First-principles data

KAgSe in P4/nmm, no. 129
functional: HSE06
calculated energy gap: 1.40 eV

GaAs, pressure: 2 GPa
functional: PBEsol
a-axis length: 5.611 Å
crystal density: 5.440 g/cm^3
average nearest-neighbor distance: 2.429 Å
min. As–1NN distance: 2.429 Å
distance from As to its farthest first-shell neighbor: 2.429 Å
relative volume variation: -2.617 %
expt.: GaAs (F-43m) at ambient pressure: a = 5.646 Å, density = 5.318 g/cm³ (298 K)

Hf3P in I-4, no. 82
functional: r2SCAN
E_form: -0.85 eV/atom

FrRbV2F6 in Fm-3m, no. 225
functional: r2SCAN+U
net magnetization: 0.00 μ_B/atom